With r2SCAN+rVV10, we obtain for Ta4MoTe2 (I4/mmm) a flat-surface solar absorptance of 47 %, a localised surface plasmon Q factor (−ε1/ε2) for 633 nm light of 0.00 and a reflectivity at 633 nm of 52 %.
Calculations on K2Lu2SnO6 (Cmcm) with r2SCAN meta-GGA yield a volume of 16.2 A^3/atom.
Calculations on MgCu2-type LaAl₂ (element: Al) with r2SCAN meta-GGA yield a principal EFG component Vzz at Al of 1.49 10²¹ V/m², an Al quadrupolar asymmetry parameter ηQ of 0.00, a NQCC of ²⁷Al of 5.29 MHz and a highest ²⁷Al NQR frequency of 1.59 MHz.
Calculations on B2 YCd with r2SCAN meta-GGA yield a crystallographic density Dx of 6.40 g cm⁻³, a formation energy ΔEcp relative to the most competing phases of -63 meV per atom, an E_coh of 2.99 eV/atom and a DOS at EF of 0.82 per eV per atom.
Calculations on Be1 Na1 P1 (No. 194) with r2SCAN meta-GGA yield a crystallographic density Dx of 2.04 g cm⁻³ and an E_coh of 3.34 eV/atom.
Calculations on half-Heusler ScAuSn with DFT (PBEsol) (remark: doubtful: the gap is so narrow that the bands may be crossed or inverted) yield a theoretical lowest direct band-gap energy E_dir of 1.356 eV.
With r2SCAN meta-GGA, we obtain for Eu2 Mo1 O4 S2 (No. 121) a crystallographic density Dx of 4.92 g cm⁻³, a formation energy ΔEcp relative to the most competing phases of 204 meV per atom, an E_coh of 5.25 eV/atom and a DOS at EF of 0.42 per eV per atom.
With r2SCAN+rVV10, we obtain for LaI (P63/mmc) a crystallographic density Dx of 6.73 g cm⁻³ and an E_coh of 4.13 eV/atom.
With DFT (PBEsol), we obtain for CuAlSe2 (R-3m) (remark: without LO-TO splitting) a highest phonon wavenumber at q = 0 (without LO–TO splitting) of 373 1/cm.
Calculations on Cu1 Pd1 Sn2 (No. 164) with DFT (PBEsol) yield a lowest optical phonon frequency at Γ (imaginary shown as negative) of 120.2 1/cm, a ρab (phonon-limited, 300 K) of 7.424 μΩ·cm, a c-axis electron-phonon resistivity at room temperature of 12.12 μΩ·cm, an electron-phonon interaction constant lambda of 0.365 and an electron mean free path at room temperature of 12.49 nm.
Calculations on SnS with 10^19.85 sodium dopant atoms per cubic centimetre, synthesized at 450 °C with the anion share set to 0.7 with r2SCAN yield a log₁₀ of the free-hole density nh in cm⁻³ of 19.93, a common logarithm of the compensating charge per cubic centimetre of 13.88, a decimal logarithm of the solubility in atoms per cubic centimetre of 20.41 and a supersaturation in energy terms of -0.208 eV.
With HSE06 hybrid DFT, we obtain for NaPCO (R3m) a theoretical band gap Eg of 3.45 eV.